Calculated properties

At the DFT-r2SCAN level, tetragonal Sc4PtAg3 (P4/mmm) shows an E above hull of 34 meV/atom, a cohesive energy (E_coh) of 4.33 eV atom⁻¹, a Fermi-level density of states of 0.66 per eV per atom, an unrenormalized Sommerfeld coefficient γ0 of 12.56 mJ/(mol K²), a density of 7.50 g/cm^3 and a formation energy E_f calculated with spin–orbit coupling (SOC) of -0.532 eV atom⁻¹.
According to DFT-r2SCAN, orthorhombic HfAuZn2 (Cmcm) has an E above hull of 35 meV/atom, a cohesive energy (E_coh) of 3.52 eV atom⁻¹, a Fermi-level density of states of 0.57 per eV per atom, an unrenormalized Sommerfeld coefficient γ0 of 5.40 mJ/(mol K²), a density of 12.49 g/cm^3 and a formation energy E_f calculated with spin–orbit coupling (SOC) of -0.352 eV atom⁻¹.
According to DFT-r2SCAN, Zr2BiAs (P63/mmc) has an E above hull of 0.0 meV/atom, a cohesive energy (E_coh) of 5.10 eV atom⁻¹, a Fermi-level density of states of 0.28 per eV per atom, an unrenormalized Sommerfeld coefficient γ0 of 2.60 mJ/(mol K²), a density of 8.37 g/cm^3 and a formation energy E_f calculated with spin–orbit coupling (SOC) of -0.956 eV atom⁻¹.
At the DFT-r2SCAN level, orthorhombic La2FeC4 (Ibam) shows an E above hull of 60 meV/atom, a cohesive energy (E_coh) of 6.36 eV atom⁻¹, a Fermi-level density of states of 0.39 per eV per atom, an unrenormalized Sommerfeld coefficient γ0 of 6.44 mJ/(mol K²) and a density of 5.93 g/cm^3.
According to DFT-r2SCAN, tetragonal WMoCr (I4mm) has an E above hull of 156 meV/atom, a cohesive energy (E_coh) of 5.54 eV atom⁻¹, a Fermi-level density of states of 0.51 per eV per atom, an unrenormalized Sommerfeld coefficient γ0 of 3.63 mJ/(mol K²), a density of 12.73 g/cm^3 and a formation energy E_f calculated with spin–orbit coupling (SOC) of 0.158 eV atom⁻¹.
According to DFT-r2SCAN, orthorhombic Ta7Mo (Pmmm) has an E above hull of 18 meV/atom, a cohesive energy (E_coh) of 7.71 eV atom⁻¹, a Fermi-level density of states of 1.03 per eV per atom, an unrenormalized Sommerfeld coefficient γ0 of 19.36 mJ/(mol K²), a density of 15.98 g/cm^3 and a formation energy E_f calculated with spin–orbit coupling (SOC) of -0.051 eV atom⁻¹.
At the DFT-r2SCAN level, orthorhombic BaCu2CoSe4 (Ama2) shows an E above hull of 69 meV/atom, a cohesive energy (E_coh) of 3.83 eV atom⁻¹, a Fermi-level density of states of 0.61 per eV per atom, an unrenormalized Sommerfeld coefficient γ0 of 11.44 mJ/(mol K²) and a density of 5.41 g/cm^3.
According to DFT-r2SCAN, cubic NaLi4Cu3F12 (Im-3) has an E above hull of 27 meV/atom, a cohesive energy (E_coh) of 3.93 eV atom⁻¹, a Fermi-level density of states of 0.76 per eV per atom, an unrenormalized Sommerfeld coefficient γ0 of 36.0 mJ/(mol K²) and a density of 3.92 g/cm^3.
At the DFT-r2SCAN level, orthorhombic Ca2YZn4Ge4 (Immm) shows an E above hull of 22 meV/atom, a cohesive energy (E_coh) of 3.24 eV atom⁻¹, a Fermi-level density of states of 0.30 per eV per atom, an unrenormalized Sommerfeld coefficient γ0 of 7.8 mJ/(mol K²) and a density of 5.47 g/cm^3.
At the DFT-r2SCAN level, tetragonal Y3HfPd12 (P4/mmm) shows an E above hull of 1 meV/atom, a cohesive energy (E_coh) of 5.14 eV atom⁻¹, a Fermi-level density of states of 0.25 per eV per atom, an unrenormalized Sommerfeld coefficient γ0 of 9.4 mJ/(mol K²), a density of 10.64 g/cm^3 and a formation energy E_f calculated with spin–orbit coupling (SOC) of -0.886 eV atom⁻¹.
At the DFT-r2SCAN level, triclinic ScPd7Au4 (P-1) shows an E above hull of 13 meV/atom, a cohesive energy (E_coh) of 4.24 eV atom⁻¹, a Fermi-level density of states of 0.33 per eV per atom, an unrenormalized Sommerfeld coefficient γ0 of 9.2 mJ/(mol K²), a density of 13.63 g/cm^3 and a formation energy E_f calculated with spin–orbit coupling (SOC) of -0.376 eV atom⁻¹.
According to DFT-r2SCAN, hexagonal LaZnAsN (P63mc) has an E above hull of 88 meV/atom, a cohesive energy (E_coh) of 4.13 eV atom⁻¹, a Fermi-level density of states of 0.85 per eV per atom, an unrenormalized Sommerfeld coefficient γ0 of 8.00 mJ/(mol K²) and a density of 5.95 g/cm^3.